Simulation summary

r2SCAN+rVV10 with HSE06 band edges predicts that Pnnm CuSe2(010) on C2/c Ta2O5(100) (remark: this method failed a lab check: a barrier's change between two metals on one substrate) has a Schottky barrier Φn of 1.40 eV and a Schottky barrier Φp of 3.29 eV.